Calculated properties

r2SCAN+rVV10 predicts that a film of TiO2 (100) [P4_2/mnm] on wurtzite-derived Mg2PN3 (100) has an ideal work of separation of 0.850 J/m2, a shortest film–substrate distance of 2.08 Å and a dipole potential step across the interface of 1.97 eV.
r2SCAN+rVV10 gives Pm-3m Ca3SnO(110) on F-43m InAs(110) an ideal work of separation of 0.989 J/m2, a shortest film–substrate distance of 2.82 Å and a dipole potential step across the interface of -1.91 eV.
r2SCAN+rVV10 predicts that the interface between Ti (0001) and Ga-terminated Ti2GaC (0001) (remark: this method failed its lab check) has an ideal work of separation of 3.94 J/m2 and a W_ad (capped at 2γ_metal) of 3.94 J/m2.
r2SCAN+rVV10 gives a film of zinc-blende BeTe (110) on cubic InP (110) an ideal work of separation of 1.45 J/m2, a shortest film–substrate distance of 2.13 Å and a dipole potential step across the interface of 0.05 eV.
r2SCAN+rVV10 predicts that a film of orthorhombic Sr2Nb2O7 (010) on perovskite YScO3 (001) has an ideal work of separation of 1.35 J/m2, a shortest film–substrate distance of 2.36 Å and a dipole potential step across the interface of -0.93 eV.
r2SCAN+rVV10 gives a film of rhombohedral Ni3Se2 (10-11) on tetragonal Hf2Ge (101) an ideal work of separation of 2.88 J/m2, a shortest film–substrate distance of 2.28 Å and a Φ(film) − Φ(substrate) of 1.09 eV.
r2SCAN+rVV10 gives Im-3m Li(100) on P4/mmm FePd(001) an ideal work of separation of 2.42 J/m2, a shortest film–substrate distance of 2.56 Å and a Φ(film) − Φ(substrate) of -1.61 eV.
r2SCAN+rVV10 predicts that a film of trigonal HfS2 (0001) on InSe (0001) [P-6m2] has an ideal work of separation of 0.24 J/m2, a shortest film–substrate distance of 3.52 Å and a dipole potential step across the interface of 0.10 eV.
r2SCAN+rVV10 predicts that P6/mmm HfB2(10-11) on Ibam SiSe2(110) (remark: this method failed a lab check: work of separation) has an ideal work of separation of 0.67 J/m2.
r2SCAN+rVV10 gives Pnma Ca3SiO(110) on P21/c Ag2SiS3(10-1) an ideal work of separation of 1.90 J/m2, a shortest film–substrate distance of 2.42 Å and a dipole potential step across the interface of -1.09 eV.
r2SCAN+rVV10 predicts that F-43m GaP(100) on Cm InGa3N4(010) [wurtzite (11-20)] has an ideal work of separation of 1.72 J/m2, a shortest film–substrate distance of 1.92 Å and a dipole potential step across the interface of -0.21 eV.
r2SCAN+rVV10 gives a film of wurtz-stannite Cu2MgSiS4 (010) on monoclinic TaON (111) an ideal work of separation of 0.804 J/m2, a shortest film–substrate distance of 1.96 Å and a dipole potential step across the interface of 0.0721 eV.
r2SCAN+rVV10 predicts that a film of tetragonal LaOF (100) on ferroelectric orthorhombic HfO2 (110) has an ideal work of separation of 1.73 J/m2, a shortest film–substrate distance of 2.05 Å and a dipole potential step across the interface of -1.47 eV.
r2SCAN+rVV10 predicts that a film of cubic YPt3 (111) on cubic SrS (100) (remark: this method failed a lab check: work of separation) has an ideal work of separation of 1.20 J/m2.
r2SCAN+rVV10 gives a film of fcc Pt (111) on fcc Ni (110), coincidence cell 3 an ideal work of separation of 4.46 J/m2, a shortest film–substrate distance of 2.44 Å and a Φ(film) − Φ(substrate) of 1.50 eV.
r2SCAN+rVV10 gives Pnma Sr3GeO(100) on P4mm BaTiO3(110) an ideal work of separation of 1.09 J/m2 and a shortest film–substrate distance of 2.44 Å.
r2SCAN+rVV10 gives a film of hexagonal NbN (10-11) on cubic SrMg (111), coincidence cell 4 an ideal work of separation of 1.85 J/m2, a shortest film–substrate distance of 2.19 Å and a Φ(film) − Φ(substrate) of 0.939 eV.
r2SCAN+rVV10 gives a film of β′-TaRu (111) on monoclinic Pd7Se2 (001) an ideal work of separation of 4.39 J/m2, a shortest film–substrate distance of 2.53 Å and a Φ(film) − Φ(substrate) of -1.78 eV.
r2SCAN+rVV10 gives the interface between Cr (110) and Ti5Si3 (10−10) an ideal work of separation of 4.64 J/m2, a W_ad (capped at 2γ_metal) of 4.64 J/m2, a Young's contact angle of 61 ° and an interface spacing of 1.88 Å.
r2SCAN+rVV10 gives a film of orthorhombic AgCu2PS4 (010) on TiO2 (100) [P4_2/mnm] an ideal work of separation of 0.240 J/m2, a shortest film–substrate distance of 2.13 Å and a dipole potential step across the interface of -0.0837 eV.
r2SCAN+rVV10 gives a film of hexagonal Ho (0001) on monoclinic Ta6S (10-1) an ideal work of separation of 3.06 J/m2, a shortest film–substrate distance of 2.57 Å and a Φ(film) − Φ(substrate) of -0.41 eV.
r2SCAN+rVV10 predicts that P-62m TaN(10-11) on Fddd Sc2S3(001) (remark: this method failed a lab check: work of separation) has an ideal work of separation of 1.34 J/m2.
r2SCAN+rVV10 predicts that a film of fcc Pd (111) on hexagonal TaSi2 (0001) has an ideal work of separation of 5.20 J/m2, a shortest film–substrate distance of 2.44 Å and a Φ(film) − Φ(substrate) of 1.08 eV.
r2SCAN+rVV10 predicts that Pm-3m TmMg(111) on Pm-3m NiAl(111), fit 3 has an ideal work of separation of 3.31 J/m2, a shortest film–substrate distance of 2.52 Å and a Φ(film) − Φ(substrate) of -1.49 eV.